Computed values

monoclinic ZnBeSe2 [Cm] was studied in r2SCAN, where its hole effective mass along [010] equals 0.39 mₑ, its hole effective mass at 15 degrees from the crystallographic a direction equals 1.2 mₑ and its hole effective mass at 15 degrees from the direction perpendicular to the ab plane equals 1.5 mₑ. Within PBEsol, orthorhombic LaTh2Mn3C6 [Amm2] is found to have a formation energy per atom of -0.22 eV atom⁻¹. Within r2SCAN, a neutral Pd monovacancy in orthorhombic Pd5Ga3 [Pbam] (Wyckoff position 4h (0.19, 0.6, 0.5), in the Pd-rich limit) is found to have an E_f of 1.30 eV. tetragonal Mg4CuAu5 [P4/mmm] was studied in r2SCAN, where its free-carrier plasma energy without interband screening equals 7.92 eV, its minimum unscreened plasma energy over polarizations equals 7.64 eV, its plasmonic quality factor −ε_1/ε_2 at 633 nm equals 2.2, its absorptance averaged over the solar spectrum in the opaque limit equals 15 %, its luminous transmittance of a 10 nm thick film equals 28 % and its spectral extent of optical hyperbolicity equals 0.00 eV. the junction between GaAs0.3125P0.6875 and Al0.3125Ga0.6875P grown on GaP(110) was studied in HSE06+SOC, where its barrier height for electrons going from the first layer to the second layer equals -0.133 eV, its barrier height for holes going from the first layer to the second layer equals 0.466 eV, its computed bandgap of the first layer equals 1.878 eV and its computed bandgap of the second layer equals 2.211 eV. Sn-site Al in monoclinic Cd2Sn2AsP3 [C2] (in the growth environment that most promotes this defect) was studied in r²SCAN+rVV10 with HSE06 band edges, where its formation energy ΔE_f with the Fermi level at the center of the bandgap equals 0.41 eV. Within r2SCAN, hexagonal Mg3Ni2PtIn3 [P-62m] is found to have an orbital-resolved DOS at E_F for Ni 3d (eV⁻¹ per Ni atom) of 0.46, an orbital-resolved DOS at E_F for Pt 5d (eV⁻¹ per Pt atom) of 0.17, an orbital-resolved DOS at E_F for In 5s (eV⁻¹ per In atom) of 0.075 and an orbital-resolved DOS at E_F for In 5p (eV⁻¹ per In atom) of 0.40. Within MACE-MPA-0 (machine-learned potential), hexagonal Ba2PdAuP2 [P-6m2] is found to have a C44 of 27.33 GPa, an isotropic Poisson ratio (VRH) of 0.291, a longitudinal sound velocity v_l (polycrystalline) of 3.889 km/s, a speed of sound (shear waves, polycrystal) of 2.112 km/s and an elastic-constant Debye temperature T_D of 239.0 K. Within r²SCAN+rVV10, the Ru(10-11)–GaTe monolayer interface is found to have a W_ad (unrelaxed) of 1.40 J m-2, an interface distance d of 2.30 Å, a work function Φ of the contact of 5.09 eV and a vacuum level shift on adding the 2D layer of -0.814 eV. monoclinic Zn8WP8Se7S16 [Cm] was studied in r²SCAN+D4, where its volume equals 21.1 Å3/atom. Within PET-OMat-S (machine-learned potential), BaSrBi10 [C2/m] (remark: doubtful: it relaxed to a cell whose proportions differ from the given one's by over 8%) is found to have a lowest zone-center optical phonon frequency (negative if imaginary) of 16.22 1/cm. Within r²SCAN+rVV10, P63/mmc Tm(0001) on R-3c GaF3(0001) is found to have a shortest nearest-neighbour distance across the interface of 2.13 Å and a potential step due to the interface dipole of -2.64 eV. PuGeF6 [R-3m] was studied in r²SCAN+U, where its largest magnetic moment from the spin density integrated over an atomic sphere equals 3.56 μ_B. Within r²SCAN+rVV10 with HSE06 band edges, 1L-Mo0.25W0.75S2/1L-PtSeS is found to have a barrier height for electrons going from the bottom layer to the top layer of 0.685 eV. orthorhombic NaBa2O [Cmme] was studied in linear response in r²SCAN, where its r2SCAN electron-phonon coupling constant λ including any spin-orbit correction equals 0.14. tetragonal YbNi4As2 [P4_2/mnm] was studied in r2SCAN, where its (ρλ)_max (worst transport axis) equals 15.4 ×10⁻¹⁶ Ω m². Within r2SCAN, Er(SeO3)Cl [Pnma] is found to have a formation energy per atom of -2.25 eV atom⁻¹. Within r²SCAN shifted to the HSE06 gap, monoclinic NaLa2TaO6 [P2_1/c] is found to have a threshold energy for direct absorption of 1 per micrometer of 5.96 eV, a computed absorption threshold measured from the band-gap energy of 0.26 eV, a threshold energy for direct absorption of 10 per micrometer of 6.22 eV, an absorption coefficient at 589 nm from direct transitions of 0.00 per μm and a limiting efficiency of a 0.5-micrometre-thick solar cell based on the direct absorption spectrum of 0.0 %. cubic MgZn3Se4 [P-43m] was studied in r2SCAN, where its volume equals 23.6 Å3/atom. Be3ZnSeTe3 [Pm] was studied in GFN1-xTB (tight binding), where its lowest zone-center optical phonon frequency (negative if imaginary) equals 63.28 1/cm. Within r²SCAN+U, tetragonal Ni2PdF6 [P4_2/mnm] is found to have a ΔE_hull of 16 meV per atom and a crystal density of 5.16 g/cc. Within HSE06, Si on Al's site in AgZn2AlS4 [I-42m] is found to have a (+/0) level relative to the valence band maximum of 3.04 eV and a (+/0) level's depth below the conduction band minimum of 0.04 eV. Valence-band holes in tetragonal RbAlF4 [P4/mbm] was studied in r²SCAN+SOC (remark: The holes are so heavy that they may hop rather than move in bands, which the calculation assumes), where its max. power factor/τ (T = 300 K) equals 22 ×10¹⁰ W/(m K² s), its max. power factor/τ (T = 600 K) equals 28 ×10¹⁰ W/(m K² s) and its max. power factor/τ (T = 900 K) equals 30 ×10¹⁰ W/(m K² s). Within r²SCAN+SOC, tetragonal FeRh4PdGa2 [P4/mmm] is found to have a local orbital moment on Pd for spin quantisation along the c axis of 0.061 μ_B.